| crystal | space group | case | method | remark | result |
|---|---|---|---|---|---|
| MgZnO2 | P-6m2 | +2% uniaxial strain along [1-100], other dimensions held | PBEsol | without LO-TO splitting | top zone-centre optical mode 483 cm-1 |
| LiMgPt2 | Fm-3m | - | PBEsol | - | atomic volume 13.9 Å3/atom |
| AgLiMoO4 | Imma | - | r2SCAN | - | optical permittivity ε_opt 4.30; frequency of the lowest-lying optical mode -95 cm-1; top of the phonon spectrum at Γ with the LO–TO correction applied 897 cm-1 |
| LiSbSe2 | R-3m | neutral Sb vacancy, 28-atom cell | PBE+D4 | - | calculated widest band gap in the vicinity of the Fermi level 1.048 eV; calculated energy gap between occupied and unoccupied states 0.000 eV |